Calculated properties

Calculations on tetragonal TaNb2 (No. 139) with MACE-MPA-0 (machine-learned potential) (remark: without LO-TO splitting) yield a highest zone-center phonon frequency of 180 cm-1.